WSe₂ (P6̄m2, no. 187) by r2SCAN+rVV10 → phonon entropy at 50 K 8.1 J/(mol K), phonon entropy at 100 K 27.9 J/(mol K), phonon entropy at 200 K 65.1 J/(mol K), phonon entropy at 298 K 91.8 J/(mol K), phonon entropy at 600 K 141.9 J/(mol K), phonon entropy at 1000 K 179.7 J/(mol K) [lab value: WSe2 (P63/mmc): standard entropy = 103.2 J/(mol K) (298 K, from 1460-1600 K data, uncertainty 33, vapour pressure)]
TiMoC2 (R3m) by r2SCAN meta-GGA → phonon entropy at 50 K 0.8 J/(mol K), phonon entropy at 100 K 6.8 J/(mol K), phonon entropy at 200 K 28.4 J/(mol K), phonon entropy at 298 K 51.6 J/(mol K), phonon entropy at 600 K 107.6 J/(mol K), phonon entropy at 1000 K 155.2 J/(mol K)
pyrochlore Zr₂Y₂O₇ by r2SCAN meta-GGA → phonon entropy at 50 K 19 J/(mol K), phonon entropy at 100 K 66 J/(mol K), phonon entropy at 200 K 162 J/(mol K), phonon entropy at 298 K 241 J/(mol K), phonon entropy at 600 K 409 J/(mol K), phonon entropy at 1000 K 543 J/(mol K)
Gd₂GeB₂O₈ (Pbcn, no. 60) by r2SCAN meta-GGA → phonon entropy at 50 K 13 J/(mol K), phonon entropy at 100 K 51 J/(mol K), phonon entropy at 200 K 130 J/(mol K), phonon entropy at 298 K 203 J/(mol K), phonon entropy at 600 K 377 J/(mol K), phonon entropy at 1000 K 528 J/(mol K)
PdMnAsO₆ (C2/c, no. 15) by r2SCAN+U → phonon entropy at 50 K 4.5 J/(mol K), phonon entropy at 100 K 24.3 J/(mol K), phonon entropy at 200 K 79.2 J/(mol K), phonon entropy at 298 K 135.0 J/(mol K), phonon entropy at 600 K 263.7 J/(mol K), phonon entropy at 1000 K 371.7 J/(mol K)
BiRhO3 (R3c) by r2SCAN meta-GGA → phonon entropy at 50 K 10.5 J/(mol K), phonon entropy at 100 K 32.0 J/(mol K), phonon entropy at 200 K 75.0 J/(mol K), phonon entropy at 298 K 111.5 J/(mol K), phonon entropy at 600 K 188.5 J/(mol K), phonon entropy at 1000 K 250.0 J/(mol K)
RuNa₃O₄ (C2/m, no. 12) by r2SCAN meta-GGA → phonon entropy at 50 K 8.0 J/(mol K), phonon entropy at 100 K 36.0 J/(mol K), phonon entropy at 200 K 103.2 J/(mol K), phonon entropy at 298 K 160.8 J/(mol K), phonon entropy at 600 K 284.0 J/(mol K), phonon entropy at 1000 K 382.4 J/(mol K)
Tl3TaSe4 (I-43m) by r2SCAN+rVV10 → phonon entropy at 50 K 124.8 J/(mol K), phonon entropy at 100 K 226.4 J/(mol K), phonon entropy at 200 K 348.8 J/(mol K), phonon entropy at 298 K 424.8 J/(mol K), phonon entropy at 600 K 562.4 J/(mol K), phonon entropy at 1000 K 664.0 J/(mol K)